We ran DFT-r2SCAN on Ba2CaSeO6 [Fm-3m] (T = 300 K) and found that its cubic forces at classical thermal displacements percent of harmonic is 12, its four phonon percent of heat carrying phonons scattering is 12 and its tunnelling percent of conductivity is 2. We ran r2SCAN+U on brownmillerite Ca2FeGaO5 (T = 600 K) and found that its cubic forces at classical thermal displacements percent of harmonic is 24, its four phonon percent of heat carrying phonons scattering is 13 and its tunnelling percent of conductivity is 44.